Calculated properties

| Compound | Symmetry | Theory | Result |
|---|---|---|---|
| double perovskite La2FeCoO6 | No. 148 | r2SCAN meta-GGA | unit cell volume (hexagonal axes, Z = 3) 344.3 Å³ |
| Ga4AsP2Sb | No. 82 | r2SCAN meta-GGA | unit cell volume 364.5 Å³; number of formula units Z 2 |